{"formula": "xenotime erbium phosphate", "case": "at a temperature of 600 K", "xc": "DFT (r2SCAN)", "50% thermal conductivity accumulation frequency at 100 nm grain size [cm⁻¹]": 82, "90% thermal conductivity accumulation frequency at 100 nm grain size [cm⁻¹]": 287}
{"formula": "PbVO3Cl", "sg": "#62", "case": "at a temperature of 300 K", "xc": "r²SCAN+rVV10", "50% thermal conductivity accumulation frequency at 100 nm grain size [cm⁻¹]": 235, "90% thermal conductivity accumulation frequency at 100 nm grain size [cm⁻¹]": 482}
{"formula": "Ag2HgSiTe4", "sg": "#121", "case": "at a temperature of 300 K", "xc": "r²SCAN+rVV10", "50% thermal conductivity accumulation frequency at 100 nm grain size [cm⁻¹]": 24, "90% thermal conductivity accumulation frequency at 100 nm grain size [cm⁻¹]": 81}
{"formula": "MgPdF6", "sg": "P-31c", "case": "at 600 K", "xc": "DFT (r2SCAN)", "50% thermal conductivity accumulation frequency at 100 nm grain size [cm⁻¹]": 73, "90% thermal conductivity accumulation frequency at 100 nm grain size [cm⁻¹]": 232}
{"formula": "Sr2MnS3", "sg": "#62", "case": "at a temperature of 600 K", "xc": "DFT (r2SCAN)", "50% thermal conductivity accumulation frequency at 100 nm grain size [cm⁻¹]": 54, "90% thermal conductivity accumulation frequency at 100 nm grain size [cm⁻¹]": 128}
{"formula": "TmTaO4", "sg": "P2/c", "case": "at 600 K", "xc": "DFT (r2SCAN)", "50% thermal conductivity accumulation frequency at 100 nm grain size [cm⁻¹]": 84, "90% thermal conductivity accumulation frequency at 100 nm grain size [cm⁻¹]": 477}
{"formula": "NbOF3", "sg": "Aem2", "case": "at 300 K", "xc": "r²SCAN+rVV10", "50% thermal conductivity accumulation frequency at 100 nm grain size [cm⁻¹]": 97, "90% thermal conductivity accumulation frequency at 100 nm grain size [cm⁻¹]": 688}
{"formula": "BiCu2O2(AsO4)", "sg": "#62", "case": "at a temperature of 300 K", "xc": "DFT (r2SCAN)", "50% thermal conductivity accumulation frequency at 100 nm grain size [cm⁻¹]": 66, "90% thermal conductivity accumulation frequency at 100 nm grain size [cm⁻¹]": 280}
{"formula": "rock-salt strontium polonide", "case": "at a temperature of 300 K", "xc": "r²SCAN+rVV10", "50% thermal conductivity accumulation frequency at 100 nm grain size [cm⁻¹]": 49, "90% thermal conductivity accumulation frequency at 100 nm grain size [cm⁻¹]": 71}
{"formula": "K2Co(CO3)2·4H2O", "sg": "#14", "case": "at a temperature of 300 K", "xc": "r²SCAN+U+rVV10", "50% thermal conductivity accumulation frequency at 100 nm grain size [cm⁻¹]": 47, "90% thermal conductivity accumulation frequency at 100 nm grain size [cm⁻¹]": 160}
{"formula": "Na5Tb4Si4O16F", "sg": "I-4", "case": "at 300 K", "xc": "DFT (r2SCAN)", "50% thermal conductivity accumulation frequency at 100 nm grain size [cm⁻¹]": 54, "90% thermal conductivity accumulation frequency at 100 nm grain size [cm⁻¹]": 240}
{"formula": "BiScIn2O6", "sg": "#146", "case": "at a temperature of 600 K", "xc": "DFT (r2SCAN)", "50% thermal conductivity accumulation frequency at 100 nm grain size [cm⁻¹]": 51, "90% thermal conductivity accumulation frequency at 100 nm grain size [cm⁻¹]": 206}
{"formula": "antiperovskite Li3OBr", "sg": "Pm-3m", "case": "at 300 K", "xc": "DFT (r2SCAN)", "50% thermal conductivity accumulation frequency at 100 nm grain size [cm⁻¹]": 97, "90% thermal conductivity accumulation frequency at 100 nm grain size [cm⁻¹]": 360}
{"formula": "GaSiAsSe", "sg": "P3m1", "case": "at 600 K", "xc": "r²SCAN+rVV10", "50% thermal conductivity accumulation frequency at 100 nm grain size [cm⁻¹]": 75, "90% thermal conductivity accumulation frequency at 100 nm grain size [cm⁻¹]": 133}
{"formula": "Cu3CrSe4", "sg": "#215", "case": "at a temperature of 300 K", "xc": "DFT (r2SCAN)", "50% thermal conductivity accumulation frequency at 100 nm grain size [cm⁻¹]": 39, "90% thermal conductivity accumulation frequency at 100 nm grain size [cm⁻¹]": 79}
{"formula": "α-gallium oxyhydroxide", "sg": "#62", "case": "at a temperature of 300 K", "xc": "DFT (r2SCAN)", "50% thermal conductivity accumulation frequency at 100 nm grain size [cm⁻¹]": 122, "90% thermal conductivity accumulation frequency at 100 nm grain size [cm⁻¹]": 292}
{"formula": "Sr2CaTe3", "sg": "Immm", "case": "at 600 K", "xc": "r²SCAN+rVV10", "50% thermal conductivity accumulation frequency at 100 nm grain size [cm⁻¹]": 60, "90% thermal conductivity accumulation frequency at 100 nm grain size [cm⁻¹]": 95}
{"formula": "CdAs2O6 (cadmium metaarsenate)", "sg": "#162", "case": "at a temperature of 600 K", "xc": "DFT (r2SCAN)", "50% thermal conductivity accumulation frequency at 100 nm grain size [cm⁻¹]": 123, "90% thermal conductivity accumulation frequency at 100 nm grain size [cm⁻¹]": 413}
{"formula": "double perovskite Sr2CoUO6", "case": "at a temperature of 300 K", "xc": "r²SCAN+U", "50% thermal conductivity accumulation frequency at 100 nm grain size [cm⁻¹]": 66, "90% thermal conductivity accumulation frequency at 100 nm grain size [cm⁻¹]": 468}
{"formula": "CrMo2Se4S2", "sg": "Pc", "case": "at 600 K", "xc": "r²SCAN+rVV10", "50% thermal conductivity accumulation frequency at 100 nm grain size [cm⁻¹]": 87, "90% thermal conductivity accumulation frequency at 100 nm grain size [cm⁻¹]": 148}
{"formula": "La3CuSiSe7", "sg": "#173", "case": "at a temperature of 300 K", "xc": "r²SCAN+rVV10", "50% thermal conductivity accumulation frequency at 100 nm grain size [cm⁻¹]": 42, "90% thermal conductivity accumulation frequency at 100 nm grain size [cm⁻¹]": 95}
{"formula": "GeSbP", "sg": "#6", "case": "at a temperature of 300 K", "xc": "r²SCAN+rVV10", "50% thermal conductivity accumulation frequency at 100 nm grain size [cm⁻¹]": 63, "90% thermal conductivity accumulation frequency at 100 nm grain size [cm⁻¹]": 132}
{"formula": "CsSmMnSe3", "sg": "#63", "case": "at a temperature of 300 K", "xc": "r²SCAN+rVV10", "50% thermal conductivity accumulation frequency at 100 nm grain size [cm⁻¹]": 49, "90% thermal conductivity accumulation frequency at 100 nm grain size [cm⁻¹]": 142}
{"formula": "SrZn2WN4", "sg": "#121", "case": "at a temperature of 300 K", "xc": "DFT (r2SCAN)", "50% thermal conductivity accumulation frequency at 100 nm grain size [cm⁻¹]": 79, "90% thermal conductivity accumulation frequency at 100 nm grain size [cm⁻¹]": 161}